formula	space group	system	method	remark	result
amorphous In56Sn25Zn14Ga5 oxide	-	-	r2SCAN+rVV10	a learned potential made the glass	density 6.596 g/cc; Young modulus 108.474 GPa; mean coordination of the cations 5.517; mean bond distance 2.108 Å; formation energy relative to the pure elements -1.767 eV atom⁻¹
YNi2(311) slab	Fd-3m	Y-terminated, with 3 Ni beneath	r2SCAN	-	work function φ 3.3 eV
HfWSi	Pnma	Ru substituting for Hf, substitution level 1/8	PBEsol	-	substitutional energy 2.2 eV
Ca2GdO3	P-3m1	-	r2SCAN	-	shortest Ca–O distance 2.39 Å; shortest Gd–O distance 2.44 Å
PbZnIn2Br6	R-3	-	r2SCAN+rVV10	-	Vzz at the In nucleus 0.59 ×10²¹ V/m²; asymmetry parameter η of the In EFG tensor 0.00; size of the In NMR quadrupolar coupling CQ 11.0 MHz; highest In NQR frequency 1.83 MHz; Vzz at the Br nucleus 19.9 ×10²¹ V/m²; asymmetry parameter η of the Br EFG tensor 0.03
GeSeS glass (atomic ratio Ge:Se:S = 32:44:24)	-	-	r2SCAN+rVV10	a learned potential made the glass	ion-clamped dielectric constant 5.45; static permittivity εs 7.51
CdHgSTe	Pmm2	biaxially strained by +1.6% in the (001) plane, cell otherwise fixed	GAM	without LO-TO splitting	ω_max(Γ) 215 cm-1
PtAuNiGa	P4/nmm	superlattice, 1/1 stacking	SevenNet-l3i5 (machine-learned potential)	-	ΔEf -0.3 eV atom⁻¹
CaSc2O4	Cmcm	-	r2SCAN	-	Vzz at the Ca nucleus 3.24 ×10²¹ V/m²; asymmetry parameter η of the Ca EFG tensor 0.13; size of the Ca NMR quadrupolar coupling CQ 3.20 MHz; highest Ca NQR frequency 0.684 MHz; Vzz at the Sc nucleus -3.06 ×10²¹ V/m²; asymmetry parameter η of the Sc EFG tensor 0.65
Na2BeGeSe4	I-4	-	r2SCAN shifted to the HSE06 gap	-	E_onset (direct absorption, α = 1/μm) 3.09 eV; calculated energy difference ΔE (absorption onset minus band gap) 0.15 eV; E_onset (direct absorption, α = 10/μm) 3.47 eV; direct-transition absorption coefficient α(589 nm) 0.00 per μm; theoretical maximum power conversion efficiency of a 0.5 μm thick solar cell from direct absorption 3.7 %
PdSc6S4	Cmcm	-	r2SCAN	-	DOS at the Fermi level 0.48 per eV per atom
FeIr4CuGa2	P4/mmm	-	r2SCAN	-	iron 3d density of states at the Fermi energy per eV per iron atom 0.34; iridium 5d density of states at the Fermi energy per eV per iridium atom 0.47; copper 3d density of states at the Fermi energy per eV per copper atom 0.39; gallium 4s density of states at the Fermi energy per eV per gallium atom 0.016; gallium 4p density of states at the Fermi energy per eV per gallium atom 0.10
adamantane (C10H16)	P-421c	-	r2SCAN+rVV10	-	shear elastic modulus 7.2 GPa; Young modulus 18.0 GPa; Poisson's ratio (μ) 0.24; density 1.24 g/cc; B 11.8 GPa; universal elastic anisotropy (AU) 0.81
GaPSSe3	P1	(001)-plane biaxial strain: +1.5%	PBEsol	-	V/N 25 Å^3/atom
Ti3TcZn	I4mm	-	r2SCAN	-	magnetization M 0.0 μ_B/atom
TaV3Ru4	R-3m	-	r2SCAN	-	CIELAB lightness 81; a* 0.00; color parameter b* -2; C* value in CIELAB color space 2
Mg2MnO4	Cmmm	-	r2SCAN+U	-	specific heat at constant volume at 298 K 0.738 J/g·K
Zn2SnGeS6	R3	-	rev-vdW-DF2	-	CBM effective mass 0.11 m₀
BaSr2Ga	P4/mmm	-	r2SCAN	-	V/N 44 Å^3/atom
TiN(001)/Si-terminated Mo3Si(110) interface	-	-	r2SCAN+rVV10	-	interfacial cleavage energy 1.66 J m-2; Wad (capped at 2γ_metal) 1.66 J m-2; contact angle (CA) 94 °; interfacial distance 2.05 Å
ZnInAlTe3Se	P1	mobile electrons	r2SCAN+SOC	-	maximum PF/τ at 300 K 7.3 ×10¹⁰ W/(m K² s); maximum PF/τ at 600 K 22 ×10¹⁰ W/(m K² s); maximum PF/τ at 900 K 38 ×10¹⁰ W/(m K² s)
Ba2ZrTiO6	P4mm	2 + 2 superlattice	PBEsol	doubtful	harmonic average of the effective mass of holes over crystal directions 1.427 m₀
Pu2H2TeSe	P-3m1	-	r2SCAN	-	Vzz at the H nucleus -0.42 ×10²¹ V/m²; asymmetry parameter η of the H EFG tensor 0.11; size of the H NMR quadrupolar coupling CQ 0.029 MHz; highest H NQR frequency 0.023 MHz; Vzz at the Te nucleus 8.94 ×10²¹ V/m²; asymmetry parameter η of the Te EFG tensor 0.02
Pt7Co	Fm-3m	on the lattice of Ru7Co	PBEsol	-	average nearest-neighbour interatomic distance 2.640 Å; mean bond length between the Pt site and its 12 nearest neighbours 2.640 Å
In2AlNP2(100) slab	Imm2	t_film = 9.4 Å	MACE-MPA-0 (machine-learned potential)	-	surface formation energy 0.4 J m-2
Fe2AsI	R3m	-	r2SCAN+rVV10	-	average DOS within approximately ±0.2 eV of the Fermi level 0.423 states/eV per atom; mean magnitude of the group velocity on the Fermi surface 2.330 10⁵ m/s; electron spin polarization in an energy window around EF -35.81 %; maximum spin magnetic moment on a single atom 2.931 Bohr magnetons
KHICl	Pm	-	r2SCAN+rVV10	-	average Bader volume of K 22.6 Å³; average Bader volume of H 4.0 Å³; average Bader volume of I 56.9 Å³; average Bader volume of Cl 36.5 Å³
NbAl	Cmmm	-	r2SCAN	-	average DOS within approximately ±0.2 eV of the Fermi level 0.434 states/eV per atom; mean magnitude of the group velocity on the Fermi surface 5.599 10⁵ m/s; directionally averaged bare plasma frequency 5.509 eV; (ρλ)_avg over directions 11.95 10⁻¹⁶ Ω m²
V(PO4)F (vanadium fluorophosphate)	P-1	-	HSE06	-	electronic part of the relative permittivity (εel) 3.69; refraction index 1.92; linear birefringence 0.241; sub-gap reflectivity R 0.100; electronic polarizability 9.40 Å³ per formula unit
Sc3MgN	P2/m	-	r2SCAN	-	shortest Sc–N distance 2.19 Å; shortest Sc–Mg distance 3.19 Å
stannite Ag2CdGeSe4	I-42m	-	r2SCAN+rVV10	has imaginary modes	maximum imaginary frequency in the phonon spectrum (given as negative) -12 cm-1
SrCaCoF6	P-31c	-	HSE06	-	electronic part of the relative permittivity (εel) 2.05; refraction index 1.43; linear birefringence 0.029; sub-gap reflectivity R 0.031; electronic polarizability 8.65 Å³ per formula unit